DFT results

MgHfV$_{2}$O$_{6}$ (space group P1) was studied in r2SCAN+U, where its shear modulus equals 87.9 GPa, its modulus of elasticity equals 229 GPa, its ν equals 0.30, its theoretical density equals 6.18 g/cm^3, its bulk modulus equals 190 GPa and its universal anisotropy factor A$_{U}$ equals 0.07. VOF (space group P2$_{1}$) was studied in r2SCAN+U and HSE06 (remark: signs depend on the cell's orientation), where its piezoelectric charge constant (d$_{14}$) equals -0.7 pC/N, its piezoelectric charge constant (d$_{16}$) equals -0.3 pC/N, its piezoelectric charge constant (d$_{21}$) equals 0.5 pC/N, its piezoelectric charge constant (d$_{22}$) equals -1.0 pC/N, its piezoelectric charge constant (d$_{23}$) equals 0.4 pC/N and its piezoelectric charge constant (d$_{25}$) equals -0.3 pC/N.